Simulation summary

At the r2SCAN+U level, CrVWO6 [P42nm] shows a theoretical density of 6.71 g/cm³.
At the DFT-PBE level, LaPdAsO [P4/nmm] shows a cell volume per atom of 18.9 Å3/atom.
According to r2SCAN+rVV10, Cs2NaTaTe4 [C2] has a cell volume per atom of 43.6 Å3/atom.
According to DFT-r2SCAN, Co7Pt [P-6m2] has a max. atomic moment of 1.99 μ_B, a saturation magnetization of 1.68 T, an absolute DOS spin polarization at EF of 64 % and a min(E_non-FM) − EFM of 137 meV per magnetic atom.
According to DFT-HSE06, the sodium nickel carbide Na2NiC2 [P-3m1] has a computed band-gap energy of 0.44 eV.
According to DFT-PBE, intermetallic Ba3CdIn2 [P-3m1] has a cell volume per atom of 38.9 Å3/atom.
According to r2SCAN+rVV10, the thorium osmium bromide ThOsBr [P-3m1] (remark: the magnetic order is undecided) has a net spin moment of 0.06 μ_B/atom.
At the PET-OMAD-S (machine-learned potential) level, LiAsF6 [R-3] shows a VRH shear modulus G of 15.78 GPa, a modulus of elasticity (Hill average) of 35.87 GPa, a C11 of 31.78 GPa, a C12 of -1.41 GPa, a C13 of 12.41 GPa and a C33 of 50.55 GPa.